crystal & symmetry & functional & remark & result \\
\hline
V$_{5}$MoRh$_{2}$ & Amm2 & r2SCAN & - & E_above_hull 48 meV atom⁻¹; energy of cohesion 5.27 eV per atom; D(E$_{F}$) 0.93 per eV per atom; bare electronic specific heat coefficient γ 17.52 mJ/(mol K²); density 8.50 g/cm³ \\
MnCo & R-3m & PBEsol+DMFT & not the ground state & linear specific heat coefficient γ 15.544 mJ/(mol K²) \\
LiSr$_{3}$Be$_{3}$(BO$_{3}$)$_{3}$F$_{4}$ & R3m & r2SCAN & - & isochoric molar heat capacity at 50 K 60 J/(mol K); isochoric molar heat capacity at 100 K 159 J/(mol K); isochoric molar heat capacity at 200 K 290 J/(mol K); isochoric molar heat capacity at 298 K 373 J/(mol K); isochoric molar heat capacity at 600 K 492 J/(mol K); isochoric molar heat capacity at 1000 K 540 J/(mol K) \\
Cu$_{6}$Zn & R-3 & r2SCAN & - & E_above_hull 3 meV atom⁻¹; energy of cohesion 3.59 eV per atom; D(E$_{F}$) 0.29 per eV per atom; bare electronic specific heat coefficient γ 4.83 mJ/(mol K²); density 9.05 g/cm³ \\
Co$_{3}$PtCu$_{4}$ & P2/m & PBEsol+DMFT & - & linear specific heat coefficient γ 162.72 mJ/(mol K²) \\
YFeW2O8 & P-1 & r2SCAN+U & - & vibrational entropy at 50 K 18 J/(mol K); vibrational entropy at 100 K 65 J/(mol K); vibrational entropy at 200 K 161 J/(mol K); vibrational entropy at 298 K 242 J/(mol K); vibrational entropy at 600 K 420 J/(mol K); vibrational entropy at 1000 K 565 J/(mol K) \\
Nb$_{2}$V$_{4}$Fe$_{3}$N$_{3}$ & C2/c & r2SCAN & - & E_above_hull 98 meV atom⁻¹; energy of cohesion 5.71 eV per atom; D(E$_{F}$) 0.59 per eV per atom; bare electronic specific heat coefficient γ 16.7 mJ/(mol K²); density 7.22 g/cm³ \\
Ta$_{2}$NbCN$_{2}$ & Imm2 & PBEsol+DMFT & - & linear specific heat coefficient γ 3.066 mJ/(mol K²) \\